Calculated properties

1. BeSeO4 in I-4: GGA-PBEsol conventional cell volume (Z = 2) 156.7 Å³